Simulation summary

According to r2SCAN+U, C<sub>4</sub>Fe<sub>3</sub>O<sub>12</sub>Tl [C2, monoclinic] has a nearest neighbours (C–O) of 1.25 Å, a nearest neighbours (Fe–O) of 1.97 Å and a nearest neighbours (Tl–O) of 2.63 Å.
According to r2SCAN, B<sub>12</sub>H<sub>12</sub>Hg [C2/c, monoclinic] has a nearest neighbours (B–H) of 1.19 Å and a nearest neighbours (Hg–H) of 1.93 Å.
At the r2SCAN+rVV10 level, Li2La2Sb2S [I4/mmm] shows a nearest neighbours (Li–S) of 2.33 Å, a nearest neighbours (La–S) of 2.85 Å and a nearest neighbours (La–Sb) of 3.30 Å.
At the r2SCAN level, BCaO<sub>4</sub>Pr [Pnma, orthorhombic] shows a nearest neighbours (B–O) of 1.38 Å, a nearest neighbours (Ca–O) of 2.20 Å and a nearest neighbours (Pr–O) of 2.30 Å.
According to r2SCAN, AuGa<sub>5</sub>Sc<sub>3</sub> [P-62m, hexagonal] has a nearest neighbours (Ga–Ga) of 2.54 Å, a nearest neighbours (Au–Ga) of 2.67 Å and a nearest neighbours (Sc–Au) of 2.83 Å.
According to r2SCAN, Ga<sub>4</sub>Ir<sub>5</sub>Sc [P4/mmm, tetragonal] has a nearest neighbours (Ir–Ga) of 2.56 Å and a nearest neighbours (Sc–Ir) of 2.85 Å.
According to r2SCAN, Y(SeO4)F [C2/m] has a nearest neighbours (Se–O) of 1.62 Å and a nearest neighbours (Y–F) of 2.19 Å.
According to r2SCAN+rVV10, Pa<sub>4</sub>SeTcTe<sub>2</sub> [P2/m, monoclinic] has a nearest neighbours (Pa–Tc) of 2.73 Å, a nearest neighbours (Pa–Se) of 2.86 Å and a nearest neighbours (Pa–Te) of 3.08 Å.
At the r2SCAN+rVV10 level, Al<sub>6</sub>CaH<sub>12</sub>O<sub>28</sub>S<sub>4</sub> [R-3m, rhombohedral] shows a nearest neighbours (H–O) of 0.97 Å, a nearest neighbours (S–O) of 1.46 Å, a nearest neighbours (Al–O) of 1.85 Å and a nearest neighbours (Ca–O) of 2.58 Å.
According to r2SCAN, Ga<sub>2</sub>Hf<sub>6</sub>Ir [P-62m, hexagonal] has a nearest neighbours (Hf–Ir) of 2.65 Å and a nearest neighbours (Hf–Ga) of 2.92 Å.
At the r2SCAN level, Fr<sub>2</sub>NbO<sub>12</sub>Te<sub>3</sub> [R-3m, rhombohedral] shows a nearest neighbours (Te–O) of 1.93 Å, a nearest neighbours (Nb–O) of 1.99 Å and a nearest neighbours (Fr–O) of 3.20 Å.
According to r2SCAN, AsCoTa<sub>2</sub> [Amm2, orthorhombic] has a nearest neighbours (Co–As) of 2.32 Å and a nearest neighbours (Ta–Co) of 2.63 Å.
According to r2SCAN+rVV10, C17H16N2O3 [P-1] has a nearest neighbours (H–N) of 1.01 Å, a nearest neighbours (C–H) of 1.08 Å, a nearest neighbours (O–N) of 1.23 Å, a nearest neighbours (C–C) of 1.38 Å, a nearest neighbours (C–N) of 1.38 Å and a nearest neighbours (C–O) of 1.43 Å.
At the r2SCAN level, Cr3FeAl2 [P4mm] shows a nearest neighbours (Cr–Cr) of 2.47 Å, a nearest neighbours (Cr–Fe) of 2.49 Å, a nearest neighbours (Fe–Al) of 2.57 Å and a nearest neighbours (Cr–Al) of 2.58 Å.
According to r2SCAN+rVV10, PtTe<sub>5</sub> [P2/m, monoclinic] has a nearest neighbours (Pt–Te) of 2.71 Å and a nearest neighbours (Te–Te) of 2.85 Å.
According to r2SCAN, RhSnY<sub>2</sub> [P2<sub>1</sub>/m, monoclinic] has a nearest neighbours (Y–Rh) of 2.79 Å and a nearest neighbours (Rh–Sn) of 2.80 Å.